According to r2SCAN+rVV10, PdBr (No. 166) has a sliding energy barrier of 1.90 meV Å⁻².
According to DFT-r2SCAN, Zr2Si (No. 140) has a directionally averaged linear thermal expansion coefficient α_L at 1000 K of 7.9 ×10⁻⁶ K⁻¹ and a directionally averaged linear thermal expansion coefficient α_L at 1300 K of 8.0 ×10⁻⁶ K⁻¹.
At the r2SCAN+rVV10 level, Cu5Nb (No. 216) (at 6 GPa) shows a DOS near E_F (about ±0.2 eV) of 0.443 states/eV per atom.
At the DFT-r2SCAN level, CaMg3Zn4 (Pmma) shows a mean atoms-in-molecules (AIM) charge on Ca of 1.31 e, a mean atoms-in-molecules (AIM) charge on Mg of 1.41 e and a mean atoms-in-molecules (AIM) charge on Zn of -1.38 e.